- Mg2SnSiN4 (I-4): GGA-PBEsol unit cell volume 195.8 Å³, number of atoms in the cell 16